Calculated properties

We ran r2SCAN+rVV10 on Sr2BiGaSe5 (Cmc2_1) and found that its elastic tensor component C44 is 18.1 GPa, its elastic tensor component C55 is 38.5 GPa and its elastic tensor component C66 is 25.8 GPa.
We ran DFT (r2SCAN) on La2ScGaO6 (P2_1/c) and found that its elastic tensor component C44 is 101 GPa, its elastic tensor component C55 is 93.6 GPa, its elastic tensor component C66 is 78.6 GPa, its elastic tensor component C15 is 0.9 GPa, its elastic tensor component C25 is 5.2 GPa and its elastic tensor component C35 is -9.9 GPa.
When Y3Pd2Au (P2_1/m) is calculated with DFT (r2SCAN), the elastic tensor component C44 is 33.6 GPa, the elastic tensor component C55 is 24.7 GPa, the elastic tensor component C66 is 36.3 GPa, the elastic tensor component C15 is 3.2 GPa, the elastic tensor component C25 is 1.5 GPa and the elastic tensor component C35 is 1.2 GPa.
When La8NiRh5 (I-4) is calculated with DFT (r2SCAN), the elastic tensor component C16 is -0.1 GPa.
We ran DFT (r2SCAN) on Zr6FeZn2 (P-62m) and found that its elastic tensor component C11 is 156 GPa, its elastic tensor component C12 is 74.6 GPa, its elastic tensor component C13 is 77.5 GPa, its elastic tensor component C33 is 115 GPa and its elastic tensor component C44 is 33.5 GPa.
We ran r2SCAN+rVV10 on C14H12O5S (P-1) and found that its elastic tensor component C24 is -0.8 GPa, its elastic tensor component C25 is 2.3 GPa, its elastic tensor component C26 is -1.0 GPa, its elastic tensor component C34 is -1.8 GPa, its elastic tensor component C35 is -1.8 GPa and its elastic tensor component C36 is 0.3 GPa.
We ran r2SCAN+U on MnO2 (Pbcn) and found that its elastic tensor component C11 is 308 GPa, its elastic tensor component C12 is 184 GPa, its elastic tensor component C13 is 138 GPa, its elastic tensor component C22 is 426 GPa, its elastic tensor component C23 is 122 GPa and its elastic tensor component C33 is 463 GPa.
We ran DFT (r2SCAN) on CrCoIr2 (Pmmn) and found that its elastic tensor component C44 is 150 GPa, its elastic tensor component C55 is 81.2 GPa and its elastic tensor component C66 is 144 GPa.
We ran DFT (r2SCAN) on Mg6Sn2Ge (Immm) and found that its elastic tensor component C44 is 42.4 GPa, its elastic tensor component C55 is 35.9 GPa and its elastic tensor component C66 is 40.8 GPa.
We ran DFT (r2SCAN) on CaIr2Sb2 (P4/nmm) and found that its elastic tensor component C11 is 154 GPa, its elastic tensor component C12 is 99.3 GPa, its elastic tensor component C13 is 116 GPa, its elastic tensor component C33 is 198 GPa, its elastic tensor component C44 is 32.8 GPa and its elastic tensor component C66 is 34.7 GPa.
When C4H18B12 (C2/c) is calculated with r2SCAN+rVV10, the elastic tensor component C44 is 3.6 GPa, the elastic tensor component C55 is 7.4 GPa, the elastic tensor component C66 is 1.6 GPa, the elastic tensor component C15 is 3.9 GPa, the elastic tensor component C25 is -3.1 GPa and the elastic tensor component C35 is -0.9 GPa.
We ran DFT (r2SCAN) on Y2MgAg5 (I4/mmm) and found that its elastic tensor component C11 is 133 GPa, its elastic tensor component C12 is 25.2 GPa, its elastic tensor component C13 is 64.0 GPa, its elastic tensor component C33 is 115 GPa, its elastic tensor component C44 is 30.3 GPa and its elastic tensor component C66 is 10.2 GPa.
When ZnP4O11 (P-1) is calculated with DFT (r2SCAN), the elastic tensor component C11 is 89.7 GPa, the elastic tensor component C12 is 6.6 GPa, the elastic tensor component C13 is 13.6 GPa, the elastic tensor component C22 is 90.2 GPa, the elastic tensor component C23 is 16.2 GPa and the elastic tensor component C33 is 79.9 GPa.
When La6Sn3N2 (I4/mmm) is calculated with DFT (r2SCAN), the elastic tensor component C11 is 91.3 GPa, the elastic tensor component C12 is 48.4 GPa, the elastic tensor component C13 is 30.7 GPa, the elastic tensor component C33 is 106 GPa, the elastic tensor component C44 is 22.5 GPa and the elastic tensor component C66 is 45.5 GPa.
When Sc6PdP2S3 (C2/m) is calculated with DFT (r2SCAN), the elastic tensor component C46 is -10.2 GPa.
We ran DFT (r2SCAN) on La2Pt2Al (C2/c) and found that its elastic tensor component C46 is 1.8 GPa.
When AgPO3 (P2_1/c) is calculated with DFT (r2SCAN), the elastic tensor component C44 is 20.2 GPa, the elastic tensor component C55 is 20.9 GPa, the elastic tensor component C66 is 18.4 GPa, the elastic tensor component C15 is 4.8 GPa, the elastic tensor component C25 is 0.0 GPa and the elastic tensor component C35 is 5.2 GPa.
When Sc5PS4 (Immm) is calculated with DFT (r2SCAN), the elastic tensor component C11 is 182 GPa, the elastic tensor component C12 is 35.3 GPa, the elastic tensor component C13 is 93.8 GPa, the elastic tensor component C22 is 252 GPa, the elastic tensor component C23 is 35.2 GPa and the elastic tensor component C33 is 181 GPa.
When YMg3Cu2 (P6_3/mmc) is calculated with DFT (r2SCAN), the elastic tensor component C11 is 102 GPa, the elastic tensor component C12 is 47.6 GPa, the elastic tensor component C13 is 38.9 GPa, the elastic tensor component C33 is 91.6 GPa and the elastic tensor component C44 is 24.2 GPa.
When Zr2O (Pnnm) is calculated with DFT (r2SCAN), the elastic tensor component C44 is 109 GPa, the elastic tensor component C55 is 105 GPa and the elastic tensor component C66 is 96.6 GPa.
We ran DFT (r2SCAN) on Pt3Sb2 (Ibam) and found that its elastic tensor component C44 is 15.9 GPa, its elastic tensor component C55 is 2.6 GPa and its elastic tensor component C66 is 64.5 GPa.
When C8H9CoNO6 (P-1) is calculated with r2SCAN+rVV10, the elastic tensor component C44 is 17.5 GPa, the elastic tensor component C55 is 19.6 GPa, the elastic tensor component C66 is 11.8 GPa, the elastic tensor component C14 is -1.9 GPa, the elastic tensor component C15 is -0.1 GPa and the elastic tensor component C16 is -10.3 GPa.
When Na2PtC2 (P-3m1) is calculated with DFT (r2SCAN), the elastic tensor component C11 is 51.1 GPa, the elastic tensor component C12 is 22.1 GPa, the elastic tensor component C13 is 15.4 GPa, the elastic tensor component C33 is 479 GPa, the elastic tensor component C44 is 9.1 GPa and the elastic tensor component C14 is -6.3 GPa.
We ran r2SCAN+rVV10 on C4H6Cl4N2Te (P-1) and found that its elastic tensor component C11 is 12.8 GPa, its elastic tensor component C12 is 7.1 GPa, its elastic tensor component C13 is 9.4 GPa, its elastic tensor component C22 is 17.5 GPa, its elastic tensor component C23 is 8.1 GPa and its elastic tensor component C33 is 19.5 GPa.
When Fe2Ni9Au (P4/mmm) is calculated with DFT (r2SCAN), the elastic tensor component C11 is 283 GPa, the elastic tensor component C12 is 171 GPa, the elastic tensor component C13 is 165 GPa, the elastic tensor component C33 is 283 GPa, the elastic tensor component C44 is 123 GPa and the elastic tensor component C66 is 139 GPa.
When CaLa6Mg5 (Cmmm) is calculated with DFT (r2SCAN), the elastic tensor component C11 is 69.0 GPa, the elastic tensor component C12 is 1.2 GPa, the elastic tensor component C13 is 25.9 GPa, the elastic tensor component C22 is 66.1 GPa, the elastic tensor component C23 is 27.7 GPa and the elastic tensor component C33 is 39.6 GPa.
We ran r2SCAN+rVV10 on C15H12O2S (P-1) and found that its elastic tensor component C11 is 25.2 GPa, its elastic tensor component C12 is 8.8 GPa, its elastic tensor component C13 is 9.7 GPa, its elastic tensor component C22 is 16.0 GPa, its elastic tensor component C23 is 11.7 GPa and its elastic tensor component C33 is 17.4 GPa.
When Sr2Al3Ge (P-6m2) is calculated with DFT (r2SCAN), the elastic tensor component C11 is 108 GPa, the elastic tensor component C12 is 43.2 GPa, the elastic tensor component C13 is 14.4 GPa, the elastic tensor component C33 is 72.9 GPa and the elastic tensor component C44 is 29.4 GPa.
When ScNbNi2Sn2 (R3m) is calculated with DFT (r2SCAN), the elastic tensor component C11 is 232 GPa, the elastic tensor component C12 is 79.0 GPa, the elastic tensor component C13 is 79.4 GPa, the elastic tensor component C33 is 220 GPa, the elastic tensor component C44 is 82.3 GPa and the elastic tensor component C14 is 6.6 GPa.
When FePd4In (C2/m) is calculated with DFT (r2SCAN), the elastic tensor component C11 is 251 GPa, the elastic tensor component C12 is 144 GPa, the elastic tensor component C13 is 94.9 GPa, the elastic tensor component C22 is 214 GPa, the elastic tensor component C23 is 134 GPa and the elastic tensor component C33 is 258 GPa.
We ran r2SCAN+rVV10 on C30H26Cu3N4O10 (P-1) and found that its elastic tensor component C44 is 4.0 GPa, its elastic tensor component C55 is 8.7 GPa, its elastic tensor component C66 is 3.5 GPa, its elastic tensor component C14 is -2.5 GPa, its elastic tensor component C15 is 4.6 GPa and its elastic tensor component C16 is -3.6 GPa.
We ran r2SCAN+rVV10 on AgS2O6F2 (P-1) and found that its elastic tensor component C11 is 57.9 GPa, its elastic tensor component C12 is 9.4 GPa, its elastic tensor component C13 is 13.7 GPa, its elastic tensor component C22 is 30.7 GPa, its elastic tensor component C23 is 12.7 GPa and its elastic tensor component C33 is 28.6 GPa.